DFT results

r2SCAN+rVV10 gives monoclinic LiSr₂ReN₄ (P2₁/m) a smallest commensurate supercell area on Si(001) with at most 2% strain of 89 Å² and a misfit strain for the best simple lattice match to Si(001) of 5.0 %.